Formula	Space group	Functional	Result	experiment
C14H14BrF3O2	P-1	r2SCAN+rVV10	energy above hull 226 meV/atom; cohesive energy 4.78 eV/atom; density 1.79 g/cm³	-
vanadium tungsten oxide V5W3O20	P1, No. 1	r2SCAN+U	energy above hull 26 meV/atom; density 5.27 g/cm³	V5W3O20 (monoclinic, R-Nb2O5 type, C2/m): density = 5.21 g/cm³ (X-ray density)
sodium manganese vanadium fluoride NaMn2VF8	Cmmm, No. 65	r2SCAN+U	energy above hull 11 meV/atom; density 3.59 g/cm³	-
AgGaOS	P21/c	r²SCAN	energy above hull 103 meV/atom; cohesive energy 3.89 eV/atom; density 5.11 g/cm³	-
KAgTeBr6	P312, No. 149	r2SCAN+rVV10	energy above hull 47 meV/atom; cohesive energy 2.46 eV/atom; density 4.07 g/cm³; formation energy with spin-orbit coupling -0.730 eV/atom	-
ordered Hg0.5Cd0.5Te	Pmn2_1, No. 31	r2SCAN+rVV10	energy above hull 9 meV/atom; cohesive energy 2.10 eV/atom; density 6.80 g/cm³; formation energy with spin-orbit coupling -0.334 eV/atom	-
CaY2Se2S2	P2/m, No. 10	r2SCAN+rVV10	energy above hull 38 meV/atom; cohesive energy 5.52 eV/atom; density 3.91 g/cm³	-
C12S2Cl10	C2/c	r2SCAN+rVV10	energy above hull 123 meV/atom; cohesive energy 4.71 eV/atom; density 2.19 g/cm³	-
LiAg2Br2Cl	Cmc21	r2SCAN+rVV10	energy above hull 81 meV/atom; cohesive energy 2.96 eV/atom; density 4.43 g/cm³	-
BaAcSbTe	R3m, No. 160	r2SCAN+rVV10	energy above hull 59 meV/atom; cohesive energy 4.59 eV/atom; density 6.20 g/cm³; formation energy with spin-orbit coupling -1.745 eV/atom	-
KYAs2O7	C2	r²SCAN	energy above hull 34 meV/atom; cohesive energy 4.94 eV/atom; density 3.84 g/cm³	-
CsRb2Hg2Br7	I4/mmm	r2SCAN+rVV10	energy above hull 24 meV/atom; cohesive energy 2.48 eV/atom; density 4.92 g/cm³; formation energy with spin-orbit coupling -1.281 eV/atom	-
C6H8CaO7	C2/m, No. 12	r2SCAN+rVV10	energy above hull 164 meV/atom; cohesive energy 4.95 eV/atom; density 1.85 g/cm³	-
C14H12F2MgO6	P21/c	r2SCAN+rVV10	energy above hull 216 meV/atom; cohesive energy 5.14 eV/atom; density 1.65 g/cm³	-
strontium copper oxide Sr2Cu3O5	Cmmm, No. 65	r²SCAN	energy above hull 7 meV/atom; cohesive energy 4.65 eV/atom; density 5.63 g/cm³	-
Au2GeS3	Cmc2_1, No. 36	r2SCAN+rVV10	energy above hull 49 meV/atom; cohesive energy 3.67 eV/atom; density 6.76 g/cm³; formation energy with spin-orbit coupling -0.166 eV/atom	-
V4OF11	C2, No. 5	r2SCAN+U	energy above hull 4 meV/atom; density 3.60 g/cm³	-
sodium gadolinium oxide NaGdO2	I4_1/amd, No. 141	r²SCAN	energy above hull 0.0 meV/atom; cohesive energy 5.65 eV/atom; density 6.22 g/cm³	-
lanthanum cobalt tin sulfide La6CoSn2S14	P3, No. 143	r²SCAN	energy above hull 11 meV/atom; cohesive energy 5.13 eV/atom; density 4.69 g/cm³; formation energy with spin-orbit coupling -1.821 eV/atom	La3Co0.5SnS7 (alloy, hexagonal, P63): density = 4.782 g/cm³ (calculated from lattice parameters)
calcium scandium hydride CaScH5	C2/c, No. 15	r²SCAN	energy above hull 34 meV/atom; cohesive energy 3.14 eV/atom; density 2.14 g/cm³	-
cesium lead mercury telluride Cs2PbHg2Te4	C2/m, No. 12	r2SCAN+rVV10	energy above hull 0.0 meV/atom; cohesive energy 2.49 eV/atom; density 6.71 g/cm³; formation energy with spin-orbit coupling -0.674 eV/atom	-
lead neptunium zirconium oxide PbNpZrO6	P-31c, No. 163	r²SCAN	energy above hull 88 meV/atom; cohesive energy 6.16 eV/atom; density 7.37 g/cm³; formation energy with spin-orbit coupling -2.825 eV/atom	-
NaGaSiSe4	Cmcm, No. 63	r2SCAN+rVV10	energy above hull 46 meV/atom; cohesive energy 3.59 eV/atom; density 4.09 g/cm³	-
beryllium gallium sulfide BeGa2S4	I-4, No. 82	r²SCAN	energy above hull 6 meV/atom; cohesive energy 3.98 eV/atom; density 3.42 g/cm³	-